First-principles data

According to r²SCAN+U, O12SnV4 (space group C2) has a density of 3.41 g/cm³ and an energy above competing phases of 40 meV/atom.
According to r2SCAN, Y5Ir2O12 (space group C2/m) has a density of 6.74 g/cm³, an energy above competing phases of 9 meV/atom and a cohesive energy of 6.50 eV/atom.
At the r2SCAN level, AuCd2In2Ru (space group P4/mmm) shows a density of 9.338 g/cm³, a mean distance to the nearest neighbour of 2.747 Å and a mean distance from the Ru site to its 8 nearest neighbours of 2.734 Å.
At the r²SCAN+rVV10 level, SbSe3 (space group R-3) shows a density of 5.18 g/cm³, an energy above competing phases of 137 meV/atom and a cohesive energy of 2.77 eV/atom.
At the r2SCAN level, LiMnSi (space group P4/nmm) shows a density of 3.20 g/cm³, an energy above competing phases of 148 meV/atom, a cohesive energy of 3.34 eV/atom and a states at Fermi level of 0.27 per eV per atom.
At the r²SCAN+rVV10 level, amorphous (Ta2O5)0.521(Al2O3)0.188(SiO2)0.291 (remark: a learned potential made the glass) shows a density of 5.952 g/cm³, a Young's modulus of 88.752 GPa, a mean coordination of the cations of 5.000, a mean bond length of 1.874 Å and a formation energy of -3.023 eV/atom.
At the r²SCAN+rVV10 level, Ba2O9PbTe3 (space group P3) shows a density of 6.13 g/cm³, an energy above competing phases of 93 meV/atom and a cohesive energy of 4.46 eV/atom.
At the r²SCAN+rVV10 level, amorphous Al0.57Hf0.43O1.59N0.084 (remark: a learned potential made the glass) shows a density of 6.46 g/cm³.
At the r2SCAN level, AlDyGa (space group P6_3/mmc) shows a density of 7.04 g/cm³, an energy above competing phases of 25 meV/atom and a states at Fermi level of 0.35 per eV per atom.
According to r²SCAN+rVV10, amorphous Ga28Se72 (remark: a learned potential made the glass) has a density of 4.58 g/cm³.
At the r2SCAN level, AlBa2OSr (space group P4/mmm) shows a density of 4.332 g/cm³, a mean distance to the nearest neighbour of 2.874 Å, a lattice constant a of 5.526 Å, a lattice constant c of 5.088 Å and a mean distance from the Al site to its 12 nearest neighbours of 3.806 Å.
At the r²SCAN+rVV10 level, Mn3AlAs3 (space group Cm) shows a density of 5.32 g/cm³, an energy above competing phases of 38 meV/atom, a cohesive energy of 3.76 eV/atom and a states at Fermi level of 0.22 per eV per atom.